formula & space group & functional & result \\
\hline
Ag2CdZn3Ga2S8 & P1 & r²SCAN shifted to the HSE06 gap & theoretical onset–gap separation (E$_{onset}$ − E$_{gap}$) 0.07 eV; direct optical absorption onset E$_{onset}$ at 10 μm⁻¹ 4.11 eV; linear absorption coefficient (direct transitions, 589 nm) 0.00 per μm; maximum theoretical PV efficiency for a 0.5-micrometer-thick absorber (direct absorption only) 8.1 % \\
Zn$_{2}$FeV$_{3}$O$_{8}$ & R$\bar{3}$m, No. 166 & r²SCAN+U shifted to the HSE06 gap & theoretical onset–gap separation (E$_{onset}$ − E$_{gap}$) 0.16 eV; direct optical absorption onset E$_{onset}$ at 10 μm⁻¹ 2.35 eV; linear absorption coefficient (direct transitions, 589 nm) 0.00 per μm; maximum theoretical PV efficiency for a 0.5-micrometer-thick absorber (direct absorption only) 14.5 % \\
Li$_{2}$AgPdF$_{6}$ & P1, No. 1 & r²SCAN shifted to the HSE06 gap & theoretical onset–gap separation (E$_{onset}$ − E$_{gap}$) 0.10 eV; direct optical absorption onset E$_{onset}$ at 10 μm⁻¹ 2.50 eV; linear absorption coefficient (direct transitions, 589 nm) 0.00 per μm; maximum theoretical PV efficiency for a 0.5-micrometer-thick absorber (direct absorption only) 14.0 % \\
MgZn6Mn12O24 & P1 & r²SCAN+U shifted to the HSE06 gap & theoretical onset–gap separation (E$_{onset}$ − E$_{gap}$) 0.41 eV; direct optical absorption onset E$_{onset}$ at 10 μm⁻¹ 3.22 eV; linear absorption coefficient (direct transitions, 589 nm) 0.00 per μm; maximum theoretical PV efficiency for a 0.5-micrometer-thick absorber (direct absorption only) 9.3 % \\
AuAsOSe & P2$_{1}$, No. 4 & r²SCAN shifted to the HSE06 gap & theoretical onset–gap separation (E$_{onset}$ − E$_{gap}$) 0.16 eV; direct optical absorption onset E$_{onset}$ at 10 μm⁻¹ 3.12 eV; linear absorption coefficient (direct transitions, 589 nm) 0.00 per μm; maximum theoretical PV efficiency for a 0.5-micrometer-thick absorber (direct absorption only) 7.5 % \\
ThPo2 & P-3m1 & r²SCAN+rVV10 shifted to the HSE06 gap & theoretical onset–gap separation (E$_{onset}$ − E$_{gap}$) 0.44 eV; direct optical absorption onset E$_{onset}$ at 10 μm⁻¹ 2.02 eV; linear absorption coefficient (direct transitions, 589 nm) 15 per μm; maximum theoretical PV efficiency for a 0.5-micrometer-thick absorber (direct absorption only) 18.2 % \\
K$_{4}$YPu$_{3}$O$_{12}$ & I4/mmm, No. 139 & r²SCAN shifted to the HSE06 gap & theoretical onset–gap separation (E$_{onset}$ − E$_{gap}$) 0.46 eV; direct optical absorption onset E$_{onset}$ at 10 μm⁻¹ 2.63 eV; linear absorption coefficient (direct transitions, 589 nm) 0.00 per μm; maximum theoretical PV efficiency for a 0.5-micrometer-thick absorber (direct absorption only) 9.5 % \\
MnH2Br6 & C2/c & r²SCAN+U+rVV10 shifted to the HSE06 gap & theoretical onset–gap separation (E$_{onset}$ − E$_{gap}$) 0.13 eV; direct optical absorption onset E$_{onset}$ at 10 μm⁻¹ 1.28 eV; linear absorption coefficient (direct transitions, 589 nm) 19 per μm; maximum theoretical PV efficiency for a 0.5-micrometer-thick absorber (direct absorption only) 23.4 % \\
RbLi2ScSb2 & P-3m1 & r²SCAN+rVV10 shifted to the HSE06 gap & theoretical onset–gap separation (E$_{onset}$ − E$_{gap}$) 0.18 eV; direct optical absorption onset E$_{onset}$ at 10 μm⁻¹ 1.26 eV; linear absorption coefficient (direct transitions, 589 nm) 32 per μm; maximum theoretical PV efficiency for a 0.5-micrometer-thick absorber (direct absorption only) 26.5 % \\
SrCa$_{2}$Te$_{3}$ & Immm, No. 71 & r²SCAN+rVV10 shifted to the HSE06 gap & theoretical onset–gap separation (E$_{onset}$ − E$_{gap}$) 0.97 eV; direct optical absorption onset E$_{onset}$ at 10 μm⁻¹ 3.45 eV; linear absorption coefficient (direct transitions, 589 nm) 0.00 per μm; maximum theoretical PV efficiency for a 0.5-micrometer-thick absorber (direct absorption only) 1.5 % \\
KTcF$_{8}$ & P4/nmm, No. 129 & r²SCAN shifted to the HSE06 gap & theoretical onset–gap separation (E$_{onset}$ − E$_{gap}$) 0.39 eV; direct optical absorption onset E$_{onset}$ at 10 μm⁻¹ 3.55 eV; linear absorption coefficient (direct transitions, 589 nm) 0.00 per μm; maximum theoretical PV efficiency for a 0.5-micrometer-thick absorber (direct absorption only) 5.8 % \\
Gd$_{4}$Al$_{4}$O$_{11}$ & Pm, No. 6 & r²SCAN shifted to the HSE06 gap & theoretical onset–gap separation (E$_{onset}$ − E$_{gap}$) 0.13 eV; direct optical absorption onset E$_{onset}$ at 10 μm⁻¹ 2.99 eV; linear absorption coefficient (direct transitions, 589 nm) 0.00 per μm; maximum theoretical PV efficiency for a 0.5-micrometer-thick absorber (direct absorption only) 11.1 % \\
C$_{28}$H$_{32}$B$_{2}$N$_{8}$O$_{2}$S$_{4}$U & P$\bar{1}$, No. 2 & r²SCAN+rVV10 shifted to the HSE06 gap & theoretical onset–gap separation (E$_{onset}$ − E$_{gap}$) 0.40 eV; direct optical absorption onset E$_{onset}$ at 10 μm⁻¹ 3.51 eV; linear absorption coefficient (direct transitions, 589 nm) 0.00 per μm; maximum theoretical PV efficiency for a 0.5-micrometer-thick absorber (direct absorption only) 3.1 % \\
C30H24MnN4O8 & P-1 & r²SCAN+rVV10 shifted to the HSE06 gap & theoretical onset–gap separation (E$_{onset}$ − E$_{gap}$) 0.08 eV; direct optical absorption onset E$_{onset}$ at 10 μm⁻¹ 4.82 eV; linear absorption coefficient (direct transitions, 589 nm) 0.00 per μm; maximum theoretical PV efficiency for a 0.5-micrometer-thick absorber (direct absorption only) 4.2 % \\
K$_{2}$Te$_{3}$ & Pnma, No. 62 & r²SCAN+rVV10 shifted to the HSE06 gap & theoretical onset–gap separation (E$_{onset}$ − E$_{gap}$) 0.54 eV; direct optical absorption onset E$_{onset}$ at 10 μm⁻¹ 1.94 eV; maximum theoretical PV efficiency for a 0.5-micrometer-thick absorber (direct absorption only) 17.9 % \\
Li$_{2}$PaIrO$_{6}$ & R$\bar{3}$, No. 148 & r²SCAN shifted to the HSE06 gap & theoretical onset–gap separation (E$_{onset}$ − E$_{gap}$) 0.06 eV; direct optical absorption onset E$_{onset}$ at 10 μm⁻¹ 1.47 eV; maximum theoretical PV efficiency for a 0.5-micrometer-thick absorber (direct absorption only) 29.4 % \\